DFT (LDA) predicts that PdCu2Ga in P4/mmm has a density of states within about 0.2 eV of the Fermi level of 0.418 states/eV per atom and a mean Fermi velocity of 6.531 10⁵ m/s. r2SCAN+rVV10 gives Cs2Au2GeS4 in Fddd an energy above hull of 0.0 meV/atom, a cohesive energy of 3.67 eV/atom, a density of 5.55 g/cm³ and a formation energy with spin-orbit coupling of -0.823 eV/atom. DFT-r2SCAN predicts that YPdAuSi2 in I-4m2 has a phonon energy below which half of the resistivity at 77 K lies of 12 meV. DFT-r2SCAN predicts that V2NiPt9 in P4/mmm has a magnetic moment of 0.14 μB per atom. r2SCAN+SOC gives the (11-20) surface of Ge5S2Se2Te in R3m (7.8 Å film) (remark: doubtful: it includes the strain energy of another functional's geometry) a surface energy of 0.19 J/m². DFT-r2SCAN gives CuAu2Al2 in Pmmn an interband ε2 (3 eV) of 11 and an interband ε2 (5 eV) of 5.3. DFT-r2SCAN predicts that Rh2CuSn in P4/mmm has a states at Fermi level with spin-orbit coupling of 0.48 per eV per atom. r2SCAN+rVV10 gives a MnGa(001)/CuBSe2(101) stack (remark: this method failed a lab check: work of separation) a work of separation of 2.35 J/m². r2SCAN, with independent particles gives Sr3Ru2O7 in I4/mmm a film's extinction coefficient k at 248 nm of 0.55 and a film's refractive index n at 248 nm of 2.14. DFT-HSE06 predicts that HgB4O6F2 in P-1 has a calculated least direct gap of 5.13 eV, a calculated band gap with spin-orbit coupling of 4.95 eV and a calculated least direct gap with spin-orbit coupling of 5.09 eV. DFT-HSE06 gives Sb incorporated on the In site (Sb(In)) in amorphous O0.5714In0.1429Ga0.1429Zn0.1429 (mean over sites) (remark: this method missed its lab check; a learned potential made the glass) a vertical level above valence band (charge +1 to +2) of 0.97 eV, a vertical level below conduction band (charge +1 to +2) of 1.72 eV, a vertical level above valence band (charge 0 to +1) of 0.55 eV and a vertical level below conduction band (charge 0 to +1) of 2.15 eV. DFT-HSE06 predicts that Pt incorporated on the In site (Pt(In)) in amorphous O0.6In0.4 (remark: this method missed its lab check; a learned potential made the glass) has a standard deviation over sites of the vertical level above valence band (charge 0 to +1) of 0.21 eV and a standard deviation over sites of the vertical level above valence band (charge -1 to 0) of 0.35 eV. DFT-r2SCAN gives Zr9Cu2P4 in P4/mbm a states at the Fermi level per eV per atom of its element (Zr 4d) of 1.07, a states at the Fermi level per eV per atom of its element (Cu 3d) of 0.19 and a states at the Fermi level per eV per atom of its element (P 3p) of 0.090. DFT-r2SCAN predicts that Cs3LaU2O9 in P-3m1 has a nearest neighbours (U–O) of 2.04 Å, a nearest neighbours (La–O) of 2.46 Å and a nearest neighbours (Cs–O) of 3.12 Å. DFT-r2SCAN predicts that Zr6AgZn5 in Immm has an interband ε2 (0.5 eV) of 45, an interband ε2 (0.75 eV) of 40, an interband ε2 (1 eV) of 32, an interband ε2 (1.25 eV) of 25, an interband ε2 (1.5 eV) of 22 and an interband ε2 (2 eV) of 25. DFT-r2SCAN gives Pd8Sn2P in C2/m an interband ε2 (0.5 eV) of 47, an interband ε2 (0.75 eV) of 43, an interband ε2 (1 eV) of 37, an interband ε2 (1.25 eV) of 32, an interband ε2 (1.5 eV) of 26 and an interband ε2 (2 eV) of 17. r2SCAN with HSE06 band edges predicts that the O vacancy (V(O)) in KScO2 in R-3m (remark: further charges may be stable) has a transition level above valence band (+2/+1) of 2.77 eV, a transition level below conduction band (+2/+1) of 2.60 eV, a transition level above valence band (+1/0) of 4.18 eV and a transition level below conduction band (+1/0) of 1.18 eV. DFT-r2SCAN predicts that ordered AgGa2.5Al2.5 in C2/m has a field gradient Vzz (Ag) of -3.27 ×10²¹ V/m² and a field gradient's asymmetry (Ag) of 0.79. r2SCAN+rVV10 gives RbSn3As3 in Pnma a mean Bader charge (Rb) of 0.77 e, a mean Bader charge (Sn) of 0.54 e and a mean Bader charge (As) of -0.79 e. When Bi4Cu4S9 (Pnma) is measured, the density is 6.238 g/cm³ (single crystal, X-ray density, X-ray diffraction). DFT-r2SCAN predicts that Bi4Cu4S9 in Pnma has an energy above hull of 17 meV/atom, a cohesive energy of 3.36 eV/atom, a density of 6.30 g/cm³ and a formation energy with spin-orbit coupling of -0.282 eV/atom. DFT-r2SCAN gives TiVW2 in Immm a states at Fermi level with spin-orbit coupling of 0.97 per eV per atom and a cohesive energy with spin-orbit coupling of 6.14 eV/atom. DFT-r2SCAN predicts that Sc5Ni2PtIn2 in P4/mbm has a permittivity at 633 nm (ε1) of -0.68 and a permittivity at 633 nm (ε2) of 16. DFT-r2SCAN predicts that TaNbRu4Ni2 in I4/mmm has a lowest optical phonon at the zone centre (negative if imaginary) of 85.49 cm⁻¹. rVV10 gives GeSe2 in P63mc (remark: doubtful: it relaxed to a cell whose proportions differ from the given one's by over 8%) a volume of 23.2 Å³ per atom.